First-principles data

LaNiSn2 (space group Cmcm) by r2SCAN -> La-5d N(EF) per eV per La atom 0.58, La-4f N(EF) per eV per La atom 0.091, Ni-3d N(EF) per eV per Ni atom 0.56, Sn-5s N(EF) per eV per Sn atom 0.036, Sn-5p N(EF) per eV per Sn atom 0.25
löllingite (iron diarsenide) by AMSET without the carriers' screening of phonons (r²SCAN's bands fitted to HSE06's, with spin-orbit coupling) -> μe (AMSET, 300 K) 88 cm2/V·s, n-type PF_max at 300 K calculated with AMSET 23.1 μW/(cm K²), Seebeck coefficient calculated with AMSET at 300 K and an electron concentration of 10¹⁹ cm⁻³ -351 μV K⁻¹, peak n-type ZT at 300 K with an assumed lattice thermal conductivity 0.51, μe (AMSET, 300 K, second-best axis) 85 cm2/V·s, polar optical phonon scattering rate of electrons in the pure crystal at 300 K 17.3 per ps
CeLaO2Te (space group I4mm) by r2SCAN -> E_hull 1 meV atom⁻¹, cohesion energy 6.43 eV/atom, ρ 6.61 g/cm^3, formation energy with SOC -3.253 eV/atom
In6Pt4Y (space group I-42m) by r2SCAN -> shear modulus μ 52.8 GPa, tensile modulus 137 GPa, Poisson's ratio σ 0.29, ρ 10.7 g/cm^3, bulk modulus −V(∂P/∂V) 110 GPa, universal anisotropy 0.20
V3IrPt2 (space group Imma) by r2SCAN -> bulk modulus 237 GPa
Rh4Zr3Ca (space group R-3m) by r2SCAN -> unscreened Drude plasma energy 4.48 eV, smallest eigenvalue of the unscreened plasma frequency tensor 4.04 eV, position of the lowest plasmon resonance 11.44 eV, localised surface plasmon Q factor (−ε1/ε2) for 633 nm light 0.00, αs (opaque sample) 45 %, luminous transmittance of a 10 nm thick film 33 %
Nb3CuBa4O12 (space group Im-3m) by r²SCAN + spin-orbit coupling -> spin-orbit-induced spin splitting in the valence band 0.00 meV, k-linear spin-splitting coefficient of the valence band 0.00 eV Å, conduction-band split-off energy 0.098 eV, conduction-band spin splitting 0.00 meV, spin-splitting strength α in the conduction band 0.00 eV Å
Rb5RuO4 (space group P4/nmm), 99Ru Mössbauer spectrum by r²SCAN+rVV10 -> chemical isomer shift of Ru relative to ruthenium metal 0.29 mm/s
PtNiNa4O4 (space group Pmmm) by r2SCAN -> ρ 5.30 g/cm^3, formation energy with respect to competing phases 28 meV atom⁻¹, cohesion energy 3.89 eV/atom
Ti4GaN3 (10-11) (space group P63/mmc) by PBEsol -> specific surface energy 2.17 J/m2
Mg4Ca2TeS5 (space group C2/m) by GAM -> heat of formation -1.08 eV/atom
Ba2SrSc2O6 (space group I4/mmm), at 300 K by r2SCAN -> κL along a in a single 100 nm grain 3.9 W/(m K), lattice thermal conductivity κL of an individual 100 nm crystallite along the b axis 3.9 W/(m K), κL ∥ c (within one 100 nm grain) 1.7 W/(m K)